Computed values

Sc2FeAl4Ge2 (space group I4/mmm); rev-vdW-DF2; volume of the conventional unit cell (18 atoms): 306.8 Å³
ScBiIn2O6 (space group P-6m2); HSE06; volume of the conventional unit cell: 280.6 Å³; number of formula units Z: 2
Cu6PbGa (space group Pmm2); SevenNet-l3i5 (machine-learned potential); volume of the conventional unit cell (Z = 1): 114.8 Å³; volume per atom: 14.35 Å³
LiAgC2 (space group P-6m2); r2SCAN; volume of the conventional unit cell (Z = 1): 65.53 Å³
Y4S (space group R-3m); r2SCAN+SOC; volume of the conventional unit cell (hexagonal axes): 442.5 Å³; number of atoms in the cell: 15
Ca2Zn2GeSn (space group P-6m2); HSE06; volume of the conventional unit cell (6 atoms): 142.8 Å³
CaAg2Se2 (space group P-3m1); PBEsol; volume of the conventional unit cell: 111.2 Å³; number of atoms in the cell: 5
NaFeO6Cl (space group P312); TM; volume of the conventional unit cell: 97.26 Å³; number of formula units Z: 1
MgGeSe2 (space group P-3m1); optB88-vdW; volume of the conventional unit cell: 91.66 Å³; number of atoms in the cell: 4
V6Mo3MnCr2 (space group Cmmm); SevenNet-0 (machine-learned potential); volume of the conventional unit cell: 320.4 Å³; number of atoms in the cell: 24; volume per atom: 13.35 Å³
GeO2 (space group Pnma); PBEsol; volume of the conventional unit cell: 122.6 Å³; number of atoms in the cell: 12
LiOH (space group P4/nmm); r2SCAN+rVV10; volume of the conventional unit cell (Z = 2): 51.00 Å³
BaPdHgGa (space group R3m); PBEsol; volume of the conventional unit cell (hexagonal axes): 302.7 Å³; number of formula units Z: 3
AuCu2Ag (space group I-4m2); BEEF-vdW; volume of the conventional unit cell: 124.5 Å³; number of formula units Z: 2; volume per atom: 15.56 Å³
MgAu5Bi (space group P4/mmm); r2SCAN; volume of the conventional unit cell: 142.1 Å³; number of formula units Z: 1
ZrCoSn (space group P-62m); r2SCAN+rVV10; volume of the conventional unit cell (9 atoms): 157.1 Å³; volume per atom: 17.46 Å³